Computed values

[r2SCAN meta-GGA] Ti2Pt2GeSi in P-4m2, -1.2% biaxial strain in the (001) plane: length of lattice vector a = 4.127 Å, cell parameter along the c axis = 6.001 Å, density ρ = 9.531 g/cc, mean NN distance = 2.543 Å, smallest first-neighbour distance of germanium = 2.576 Å, distance from germanium to the furthest atom in its first coordination sphere = 2.576 Å
[r2SCAN meta-GGA] Ti₂ZrMoC₄ in R3m: length of lattice vector a = 3.131 Å, cell parameter along the c axis = 30.70 Å
[r2SCAN meta-GGA] tetragonal germanium phosphide in I4mm: length of lattice vector a = 3.535 Å, cell parameter along the c axis = 5.724 Å [experimental value: a = 3.544, c = 5.581 Å (tetragonal high-pressure phase (distorted NaCl), quenched, X-ray precession photographs)]
[r2SCAN meta-GGA] hcp magnesium metal in P6₃/mmc: length of lattice vector a = 3.171 Å, cell parameter along the c axis = 5.148 Å, density ρ = 1.800 g/cc, mean NN distance = 3.159 Å, smallest first-neighbour distance of magnesium = 3.159 Å, distance from magnesium to the furthest atom in its first coordination sphere = 3.171 Å [experimental value: a = 3.209, c = 5.209 Å (hcp, 300 K), density 1.74 g/cm³ (HCP, 298 K)]
[BEEF-vdW] MnV2O4 in Fd-3m: length of lattice vector a = 8.546 Å [experimental value: a = 8.522 Å (cubic spinel, 298 K)]
[HSE06 hybrid DFT] LaBiAl₂O₆ in R3: length of lattice vector a = 5.360 Å, cell parameter along the c axis = 13.13 Å
[optB88-vdW] Nb₃Se₅Cl₇ in P2₁/m: length of lattice vector a = 7.627 Å, lattice parameter b = 12.735 Å, cell parameter along the c axis = 8.100 Å, interaxial angle β = 106.73 °
[MS2] TiAu₂ in I4/mmm: length of lattice vector a = 3.410 Å, cell parameter along the c axis = 8.514 Å [experimental value: a = 3.419, c = 8.514 Å (C11b)]